Simulation summary

At the r2SCAN level, H₆PmRh (space group R3̄m) shows an electron eff. mass (ab plane) of 0.50 mₑ and an electron effective mass along the c axis of 0.54 mₑ.
According to r2SCAN, CeNPZn (space group R3̄m) has an electron eff. mass (ab plane) of 7.8 mₑ and an electron effective mass along the c axis of 2.3 mₑ.
According to r2SCAN+rVV10, Cs2TlCl3 (space group R-3c) has an electron eff. mass (ab plane) of 0.99 mₑ and an electron effective mass along the c axis of 0.79 mₑ.
According to r2SCAN+rVV10, C₂₇H₄₁NO₈S (space group P1) has a conduction-band effective mass along a of 3.9 mₑ.
At the r2SCAN+rVV10 level, As₄Mg₅Rb₂ (space group Cmcm) shows a m_e* along b of 0.14 mₑ, an electron effective mass along the c axis of 0.16 mₑ and a conduction-band effective mass along a of 0.17 mₑ.
According to r2SCAN, AlO₈RbSi₃ (space group P1̄) has an effective electron mass at 17° to the a* axis of 0.49 mₑ and a m_e* perpendicular to that axis of 0.50 mₑ.
At the r2SCAN+U level, double perovskite Ca₂CoO₆Te shows a m_e* along b of 0.49 mₑ, an effective mass m_n* for electrons 16° away from the c axis of 0.58 mₑ and an effective electron mass at 16° to the a* axis of 0.59 mₑ.
According to r2SCAN+rVV10, Cs3LiPu2Se6 (space group C2/m) has a conduction-band effective mass along a of 4.2 mₑ and a m_e* along b of 5.0 mₑ.
According to r2SCAN+U, Mn5VO8 (space group C2/m) has a m_e* along b of 3.0 mₑ and an effective mass m_n* for electrons 2° away from the c axis of 12 mₑ.
At the r2SCAN+rVV10 level, FrRbSe₃V (space group C2/m) shows an effective electron mass at 17° to the a* axis of 2.5 mₑ, an effective mass m_n* for electrons 17° away from the c axis of 6.8 mₑ and a m_e* along b of 12 mₑ.
According to r2SCAN+U, MnNb₄O₁₂ (space group P1) has an effective mass of electrons at an angle of 28° to [11̄1̄] of 3.1 mₑ, an effective mass of electrons at an angle of 11° to [011̄] of 5.3 mₑ and an effective mass of electrons at an angle of 10° to [111] of 12 mₑ.
According to r2SCAN+rVV10, C12H9CdN3O4 (space group P-1) has an effective mass m_n* for electrons 3° away from the c axis of 1.9 mₑ and an effective mass of electrons at an angle of 7° to [110] of 7.8 mₑ.
According to r2SCAN, Na₂S₆SeV₃ (space group Amm2) has a conduction-band effective mass along a of 0.26 mₑ, a m_e* along b of 2.0 mₑ and an electron effective mass along the c axis of 2.5 mₑ.
At the r2SCAN+rVV10 level, BaMg₂Sb₂ (space group I4/mmm) shows an electron eff. mass (ab plane) of 0.32 mₑ and an electron effective mass along the c axis of 1.2 mₑ.
At the r2SCAN level, Ho₂Li₃Se₆Tb (space group C2/m) shows a conduction-band effective mass along a of 0.41 mₑ, a m_e* along b of 0.41 mₑ and an effective mass of electrons along the ab-plane normal of 0.54 mₑ.
At the r2SCAN level, BaClO₄Tc (space group C2/m) shows an effective mass of electrons along the ab-plane normal of 3.7 mₑ, a conduction-band effective mass along a of 7.1 mₑ and a m_e* along b of 9.6 mₑ.
According to r2SCAN+rVV10, Ba₂NpS₆ (space group P4₂/nmc) has an electron eff. mass (ab plane) of 2.3 mₑ.
According to r2SCAN, GaAl(PO4)2 (space group C2) has an electron mass 15° off the ab-plane normal of 0.60 mₑ and a m_e* perpendicular to that axis of 0.57 mₑ.
At the r2SCAN+U level, Ca₂O₆TaV (space group P1̄) shows an effective mass m_n* for electrons 2° away from the c axis of 7.5 mₑ and an electron effective mass at 6° from the a axis of 30 mₑ.
At the r2SCAN+rVV10 level, Br₆CaSn₂ (space group C2/m) shows a m_e* along b of 0.30 mₑ, an effective electron mass at 9° to the a* axis of 0.85 mₑ and an effective mass m_n* for electrons 9° away from the c axis of 1.8 mₑ.
At the r2SCAN level, B₁₂C₂Mg (space group C2/c) shows a conduction-band effective mass along the [101] axis of 0.33 mₑ, a m_e* along b of 0.36 mₑ and a conduction-band effective mass along the [101̄] axis of 0.85 mₑ.
At the r2SCAN level, Zn2GeF6 (space group P-31m) shows an electron eff. mass (ab plane) of 0.64 mₑ and an electron effective mass along the c axis of 0.73 mₑ.
According to r2SCAN+rVV10, BaBi2US6 (space group R-3) has an electron eff. mass (ab plane) of 17 mₑ and an electron effective mass along the c axis of 11 mₑ.
At the r2SCAN level, BiO₂ (space group Pnna) shows a conduction-band effective mass along a of 0.54 mₑ, an electron effective mass along the c axis of 1.9 mₑ and a m_e* along b of 2.5 mₑ.